Calculated properties

1. Ac2NiAlO6 in I4/mmm, u: 12.0, double counting: following, kelvin: 600: PBEsol+DMFT at 600 K with U = 12 eV, paramagnetic paramagnet's gap by DMFT 0.0 eV, paramagnet's largest lasting local moment along one axis by DMFT 1.0 μB, largest instantaneous local moment along one axis by DMFT 1.41 μB
2. LiTaPd2 in C2/m: r²SCAN density 10.85 g/cm³, energy above competing phases 108 meV/atom, cohesive energy 4.72 eV/atom, states at Fermi level 0.53 per eV per atom